{"formula": "tetragonal NiCoV₂", "sg": "P4/mmm", "xc": "r2SCAN", "reflectivity at 450 nm [%]": 59, "reflectivity at 550 nm [%]": 62, "reflectivity at 633 nm [%]": 61, "reflectivity at 650 nm [%]": 61}
{"formula": "tetragonal Ga₂AuBaGe", "sg": "P4mm", "xc": "r2SCAN", "reflectivity at 450 nm [%]": 50, "reflectivity at 550 nm [%]": 53, "reflectivity at 633 nm [%]": 59, "reflectivity at 650 nm [%]": 60}